{"compound": "CsAsF4", "space_group": "P21", "method": "HSE", "theoretical least direct gap [eV]": 5.80}
{"compound": "cubic ThTaN3", "method": "r²SCAN+rVV10", "theoretical least direct gap [eV]": 0.37}
{"compound": "B4 O7 Rb2", "space_group": "Fdd2", "method": "HSE", "theoretical least direct gap [eV]": 4.82}
{"compound": "As1 B2 P1", "space_group": "I-42d", "method": "HSE", "theoretical least direct gap [eV]": 2.05}
{"compound": "I1 S4 Sb2 Sc1", "space_group": "P2_1/m", "method": "HSE", "theoretical least direct gap [eV]": 1.94}
{"compound": "F6 Ti1 V1", "space_group": "P312", "method": "HSE", "theoretical least direct gap [eV]": 1.78, "density [g/cm³]": 3.49}
{"compound": "Cd4 K1 P3", "space_group": "P4/mmm", "method": "HSE", "theoretical least direct gap [eV]": 0.95}
{"compound": "K1 Se2 Ta1", "space_group": "P6_3/mmc", "method": "HSE", "theoretical least direct gap [eV]": 1.39, "density [g/cm³]": 7.00}
{"compound": "Ba2 Hf1 S4", "space_group": "I4/mmm", "method": "r²SCANh", "theoretical least direct gap [eV]": 1.87, "density [g/cm³]": 5.00, "energy above competing phases [meV/atom]": -2}
{"compound": "Be1 C2 Mg1 Si1", "space_group": "P3m1", "method": "HSE", "theoretical least direct gap [eV]": 4.04}
{"compound": "Li1 Se2 Sm1", "space_group": "P3m1", "method": "HSE", "remark": "4f levels left out", "theoretical least direct gap [eV]": 3.42}
{"compound": "elpasolite Rb2NaAlF6", "space_group": "Fm-3m", "method": "HSE", "theoretical least direct gap [eV]": 9.46}
{"compound": "NaCl-type SrO", "measured": "smallest direct gap 5.79 eV (NaCl type, single crystal, 2 K, direct gap at X point), density 5.1 g/cm³ (rock-salt)", "method": "HSE", "theoretical least direct gap [eV]": 4.88, "density [g/cm³]": 5.03, "energy above competing phases [meV/atom]": -777}
{"compound": "Cl2 O7 Sm2 Ta2", "space_group": "C2/m", "method": "HSE", "remark": "4f levels left out", "theoretical least direct gap [eV]": 4.86}
{"compound": "Ba1 Hf2 O6 Sr1", "space_group": "I-42m", "method": "HSE", "theoretical least direct gap [eV]": 5.50}
{"compound": "Fr2GeH6", "space_group": "Fm-3m", "method": "HSE", "theoretical least direct gap [eV]": 2.66}
{"compound": "NaVTeO6", "space_group": "P3", "method": "r²SCAN", "theoretical least direct gap [eV]": 2.15}
{"compound": "Al2 C3 Pa1 Y1", "space_group": "Cm", "method": "r²SCAN", "theoretical least direct gap [eV]": 0.40}
{"compound": "Tl4TiO4", "space_group": "I-4", "method": "HSE", "theoretical least direct gap [eV]": 2.78, "density [g/cm³]": 6.97, "energy above competing phases [meV/atom]": 44}
{"compound": "Li1 N4 Re1 Sr2", "space_group": "P2_1/m", "method": "HSE", "theoretical least direct gap [eV]": 2.86}
{"compound": "Li1 Se2 Y1", "space_group": "I4_1/amd", "method": "HSE", "theoretical least direct gap [eV]": 2.38}
{"compound": "scheelite LuNbO4", "space_group": "I4_1/a", "method": "r²SCAN", "theoretical least direct gap [eV]": 4.30}
{"compound": "Bi1 Rb1 Sr1", "space_group": "F-43m", "method": "HSE", "theoretical least direct gap [eV]": 1.38}
{"compound": "chalcopyrite-type LiPN2", "method": "HSE", "theoretical least direct gap [eV]": 6.05, "density [g/cm³]": 2.96}